Simulation summary

tetragonal RaBaZnN2 (space group P4/mmm), carriers: both / HSE06 / smallest HSE06 direct gap between the first and second conduction bands near the band edge: 0.06 eV / smallest HSE06 direct gap between the first and second conduction bands near the band edge (up to 5 eV): 0.06 eV / HSE06 hole effective mass along the lightest direction: 0.52 m_0 / HSE06 hole effective mass along the heaviest direction: 21.27 m_0 / m*_DOS,h (HSE06): 1.11 m_0 / assured hole density-of-states effective mass (HSE06): 1.11 m_0